r²SCAN+rVV10 run on SiAsCl (Pnnm, orthorhombic) finished: net moment = 0.00 μB/atom